Calculated properties

r²SCAN with spin–orbit coupling gives CoIr6Ga5 (space group Immm) a magnetocrystalline anisotropy energy per unit volume of 0.67 MJ/m³, a magnetic anisotropy energy (MAE) of 0.68 meV per magnetic atom and a spin magnetization of 0.18 T.